At the G0W0@r2SCAN level, LiZr2S4 (space group Fd-3m) (start: r²SCAN) shows a single-shot GW inelastic MFP of excited electrons at 5 eV of 0.8 nm.